formula & space group & method & unit cell volume (18 atoms) [Å³] & volume per atom [Å³] \\
\hline
Sr2AlSbO5 & P21 & r2SCAN & 274.0 & 15.22 \\